First-principles data

Task: estimate the PBEsol+DMFT result for TiTaSi2 (P2/m).
Answer: coefficient of the T-linear term in the electronic heat capacity 7.336 mJ/(mol K²)

Task: estimate the PBEsol+DMFT result for VB (I4_1/amd) (at 10 GPa).
Answer: coefficient of the T-linear term in the electronic heat capacity 1.642 mJ/(mol K²)

Task: estimate the PBEsol+DMFT result for MgTi2O4 (Cmcm).
Answer: coefficient of the T-linear term in the electronic heat capacity 9.107 mJ/(mol K²)

Q: What does PBEsol+DMFT give for TiNiGe (P4/nmm)?
A: The coefficient of the T-linear term in the electronic heat capacity is 4.809 mJ/(mol K²).

Q: What does PBEsol+DMFT give for PtRh2 (P-3m1) (in the PtPd2 lattice)?
A: The coefficient of the T-linear term in the electronic heat capacity is 14.595 mJ/(mol K²).

Task: estimate the PBEsol+DMFT result for Ba2NbO4 (I4/mmm).
Answer: coefficient of the T-linear term in the electronic heat capacity 11.872 mJ/(mol K²)

Task: estimate the PBEsol+DMFT result for ZrMo2SiC4 (P3m1).
Answer: coefficient of the T-linear term in the electronic heat capacity 6.840 mJ/(mol K²)

Task: estimate the PBEsol+DMFT result for CaYRh2 (P4/mmm).
Answer: coefficient of the T-linear term in the electronic heat capacity 3.312 mJ/(mol K²)